Computed values

trigonal ZnBe$_{3}$S$_{3}$Se in P3m1 was studied in PBEsol, where its lowest zone-center optical phonon frequency (negative if imaginary) equals 74.93 cm-1, its mean clamped-ion dielectric constant equals 5.743, its directionally averaged long-wavelength refractive index equals 2.396 and its n$_{e}$ − n$_{o}$ equals 0.051. cubic NiNb$_{7}$ in Im-3m (keeping the V$_{7}$Ni lattice) was studied in LDA, where its computed band gap equals 0.00 eV.